DFT results

[r2SCAN+rVV10] Cl₆CuRe [C2/m, #12]: energy above hull = 32 meV/atom, cohesive energy = 3.33 eV/atom, states at Fermi level = 0.22 per eV per atom, unenhanced Sommerfeld coefficient = 4.16 mJ/(mol K²), density = 4.02 g/cm³, formation energy with spin-orbit coupling = -0.823 eV/atom
[r2SCAN] Ir₄PtTi₅ [P4/mmm, #123]: energy above hull = 27 meV/atom, cohesive energy = 6.70 eV/atom, states at Fermi level = 0.82 per eV per atom, unenhanced Sommerfeld coefficient = 19.3 mJ/(mol K²), density = 13.31 g/cm³, formation energy with spin-orbit coupling = -0.932 eV/atom
[r2SCAN] Bi₂GeZr₆ [P6̄2m, #189]: energy above hull = 0.0 meV/atom, cohesive energy = 5.32 eV/atom, states at Fermi level = 0.31 per eV per atom, unenhanced Sommerfeld coefficient = 6.48 mJ/(mol K²), density = 8.44 g/cm³, formation energy with spin-orbit coupling = -0.567 eV/atom
[r2SCAN] In₈RhSc₂ [P4/mmm, #123]: energy above hull = 0.0 meV/atom, cohesive energy = 3.41 eV/atom, states at Fermi level = 0.35 per eV per atom, unenhanced Sommerfeld coefficient = 9.1 mJ/(mol K²), density = 7.59 g/cm³
[r2SCAN+rVV10] HgPSbSn₃ [P2₁/m, #11]: energy above hull = 83 meV/atom, cohesive energy = 2.86 eV/atom, states at Fermi level = 0.30 per eV per atom, unenhanced Sommerfeld coefficient = 4.26 mJ/(mol K²), density = 7.26 g/cm³, formation energy with spin-orbit coupling = 0.058 eV/atom
[r2SCAN] ErCoSn [Pnma]: energy above hull = 27 meV/atom, states at Fermi level = 0.53 per eV per atom, unenhanced Sommerfeld coefficient = 3.75 mJ/(mol K²), density = 9.36 g/cm³, net moment without 4f moments = 0.00 μB per formula unit, formation energy with spin-orbit coupling = -0.500 eV/atom
[r2SCAN] Hf2NbNi [P4/mmm]: energy above hull = 97 meV/atom, cohesive energy = 6.11 eV/atom, states at Fermi level = 0.90 per eV per atom, unenhanced Sommerfeld coefficient = 8.52 mJ/(mol K²), density = 11.78 g/cm³, formation energy with spin-orbit coupling = -0.159 eV/atom
[r2SCAN+rVV10] PPd₂Te₂ [P6₃/mmc, #194]: energy above hull = 165 meV/atom, cohesive energy = 3.73 eV/atom, states at Fermi level = 0.51 per eV per atom, unenhanced Sommerfeld coefficient = 6.05 mJ/(mol K²), density = 7.98 g/cm³, formation energy with spin-orbit coupling = -0.241 eV/atom
[r2SCAN] Sc2AsS [R-3m]: energy above hull = 6 meV/atom, cohesive energy = 5.34 eV/atom, states at Fermi level = 0.37 per eV per atom, unenhanced Sommerfeld coefficient = 3.52 mJ/(mol K²), density = 4.27 g/cm³
[r2SCAN] B₂GeNb₄P [P6̄m2, #187]: energy above hull = 68 meV/atom, cohesive energy = 6.43 eV/atom, states at Fermi level = 0.39 per eV per atom, unenhanced Sommerfeld coefficient = 7.28 mJ/(mol K²), density = 7.09 g/cm³
[r2SCAN] Co₃Fe₂Pt₃ [Pmmm, #47]: energy above hull = 34 meV/atom, cohesive energy = 5.29 eV/atom, states at Fermi level = 0.47 per eV per atom, unenhanced Sommerfeld coefficient = 8.80 mJ/(mol K²), density = 13.87 g/cm³, formation energy with spin-orbit coupling = -0.207 eV/atom
[r2SCAN+rVV10] ClIn₂Te [Pmmn, #59]: energy above hull = 99 meV/atom, cohesive energy = 2.90 eV/atom, states at Fermi level = 0.23 per eV per atom, unenhanced Sommerfeld coefficient = 2.16 mJ/(mol K²), density = 5.42 g/cm³, formation energy with spin-orbit coupling = -0.619 eV/atom
[r2SCAN+U] Br₁₂Cs₄NaPu₃ [C2/m, #12]: energy above hull = 0.0 meV/atom, states at Fermi level = 0.50 per eV per atom, unenhanced Sommerfeld coefficient = 23.6 mJ/(mol K²), density = 4.68 g/cm³, states at Fermi level with spin-orbit coupling = 0.52 per eV per atom
[r2SCAN] B₄MnTa [P6/mmm, #191]: energy above hull = 50 meV/atom, cohesive energy = 6.51 eV/atom, states at Fermi level = 0.28 per eV per atom, unenhanced Sommerfeld coefficient = 3.96 mJ/(mol K²), density = 9.02 g/cm³, formation energy with spin-orbit coupling = -0.514 eV/atom
[r2SCAN] Al₄MgRh [Pmma, #51]: energy above hull = 17 meV/atom, cohesive energy = 4.04 eV/atom, states at Fermi level = 0.24 per eV per atom, unenhanced Sommerfeld coefficient = 3.42 mJ/(mol K²), density = 3.80 g/cm³
[r2SCAN] AlPt₂V [P4/mmm, #123]: energy above hull = 31 meV/atom, cohesive energy = 5.77 eV/atom, states at Fermi level = 0.32 per eV per atom, unenhanced Sommerfeld coefficient = 3.04 mJ/(mol K²), density = 13.44 g/cm³, formation energy with spin-orbit coupling = -0.841 eV/atom
[r2SCAN] NbNi₅Zn₄ [P4/mmm, #123]: energy above hull = 22 meV/atom, cohesive energy = 3.79 eV/atom, states at Fermi level = 0.43 per eV per atom, unenhanced Sommerfeld coefficient = 10.0 mJ/(mol K²), density = 8.92 g/cm³
[r2SCAN] EuH₈La₂ [Immm, #71]: energy above hull = 0.0 meV/atom, cohesive energy = 3.30 eV/atom, states at Fermi level = 0.17 per eV per atom, unenhanced Sommerfeld coefficient = 4.4 mJ/(mol K²), density = 5.54 g/cm³
[r2SCAN] BaGeSi [Pmmm, #47]: energy above hull = 65 meV/atom, cohesive energy = 4.01 eV/atom, states at Fermi level = 0.35 per eV per atom, unenhanced Sommerfeld coefficient = 2.46 mJ/(mol K²), density = 4.68 g/cm³
[r2SCAN] MoSc₂ [C2/m, #12]: energy above hull = 56 meV/atom, cohesive energy = 4.51 eV/atom, states at Fermi level = 0.82 per eV per atom, unenhanced Sommerfeld coefficient = 5.82 mJ/(mol K²), density = 4.87 g/cm³
[r2SCAN] HoWC2 [Pnma] (remark: 4f levels left out): energy above hull = 0.0 meV/atom, states at Fermi level = 0.28 per eV per atom, unenhanced Sommerfeld coefficient = 2.60 mJ/(mol K²), density = 12.06 g/cm³, formation energy with spin-orbit coupling = -0.408 eV/atom
[r2SCAN] Ni₂Si₄Y₃ [C2/m, #12]: energy above hull = 62 meV/atom, cohesive energy = 5.31 eV/atom, states at Fermi level = 0.50 per eV per atom, unenhanced Sommerfeld coefficient = 10.62 mJ/(mol K²), density = 5.17 g/cm³
[r2SCAN] Sc6Co2Ru [Immm]: energy above hull = 56 meV/atom, cohesive energy = 4.68 eV/atom, states at Fermi level = 0.57 per eV per atom, unenhanced Sommerfeld coefficient = 11.97 mJ/(mol K²), density = 4.80 g/cm³
[r2SCAN] FeIr₆Mn [P4/mmm, #123]: energy above hull = 22 meV/atom, cohesive energy = 6.49 eV/atom, states at Fermi level = 0.85 per eV per atom, unenhanced Sommerfeld coefficient = 16.00 mJ/(mol K²), density = 18.92 g/cm³, formation energy with spin-orbit coupling = -0.168 eV/atom